HfSnH4 in R-3m
functional: PBEsol
conventional cell volume (hexagonal axes, 18 atoms): 196.0 Å³

YAu4Zn3 in R-3m
functional: r²SCAN
conventional cell volume (hexagonal axes, Z = 3): 431.8 Å³
volume per atom: 17.99 Å³

LuTaN₂ in P6₃/mmc, No. 194
functional: optB88-vdW
conventional cell volume: 94.18 Å³
number of atoms in the cell: 8

Sr₂N₂Cl in C2/c, No. 15
functional: PET-OMAD-S (machine-learned potential)
conventional cell volume: 385.5 Å³
number of atoms in the cell: 20
volume per atom: 19.27 Å³

CuMn₃Br₈ in C2/m, No. 12
functional: r2SCAN+U+rVV10
conventional cell volume (24 atoms): 628.1 Å³

A15 Nb₃Ir
functional: MACE-MPA-0 (machine-learned potential)
conventional cell volume: 138.9 Å³
number of atoms in the cell: 8

Ta₄WC₅ in C2/m, No. 12
functional: PBEsol
conventional cell volume (Z = 2): 216.3 Å³

Hf2TaIn in P4/mmm
functional: r²SCAN
conventional cell volume (Z = 1): 83.37 Å³

Ga₇P₄Sb₃ in R3m, No. 160
functional: PET-OMAD-S (machine-learned potential)
conventional cell volume (hexagonal axes, Z = 3): 985.4 Å³
volume per atom: 23.46 Å³

YReC₂ in P6₃/mmc, No. 194
functional: r²SCAN
conventional cell volume (8 atoms): 96.40 Å³

AlIn3Te4 in Pm-3m
functional: PET-OMat-S (machine-learned potential)
conventional cell volume: 237.6 Å³
number of formula units Z: 1

BaS₂ in C2/c, No. 15
functional: PBEsol
conventional cell volume: 341.9 Å³
number of formula units Z: 4

GaBN2 in P21
functional: r²SCAN
conventional cell volume (Z = 12): 472.3 Å³
volume per atom: 9.840 Å³

Rb₂PbCeO₄ in P2/m, No. 10
functional: r²SCAN
conventional cell volume: 151.4 Å³
number of atoms in the cell: 8
volume per atom: 18.92 Å³

θ-Al₂Cu
functional: EAM (force field)
conventional cell volume (12 atoms): 176.6 Å³

NbMoO5(OH) in Pc
functional: r2SCANh
conventional cell volume (18 atoms): 218.9 Å³